Computed values

r2SCAN+rVV10 shifted to the HSE06 gap run on ZnRb₂Te₂ (Ibam) finished: lowest photon energy with direct absorption coefficient α_dir ≥ 1 μm⁻¹ = 3.07 eV, computed absorption onset relative to the band gap = 0.07 eV, lowest photon energy with direct absorption coefficient α_dir ≥ 10 μm⁻¹ = 3.43 eV, absorption coefficient at 589 nm from direct transitions = 0.00 per μm, maximum theoretical PV efficiency for a 0.5-micrometer-thick absorber (direct absorption only) = 3.8 %